DFT results

r2SCAN run on PtCu2Zn (I-4m2) finished: ΔHf = -0.31 eV atom⁻¹
PBEsol run on PbAg2SiSTe3 (Cm) finished: ΔHf = -0.15 eV atom⁻¹